First-principles data

r2SCAN predicts that La2Ag2Zn (C2/m, no. 12) (remark: metallic, and in good metals electrons carry most of the heat) has a bulk-to-shear modulus ratio of 4.57, a longitudinal wave velocity of 3.09 km s⁻¹, a transverse elastic wave velocity vt of 1.27 km s⁻¹, an average sound velocity of 1.44 km s⁻¹, a Debye temperature TD of 145 K and a κph,min of 0.36 W/mK.
r2SCAN gives TcBe22 (Fd-3m) (remark: metallic, and in good metals electrons carry most of the heat) a bulk-to-shear modulus ratio of 0.85, a longitudinal wave velocity of 11.6 km s⁻¹, a transverse elastic wave velocity vt of 7.86 km s⁻¹, an average sound velocity of 8.58 km s⁻¹, a Debye temperature TD of 1265 K and a κph,min of 3.7 W/mK.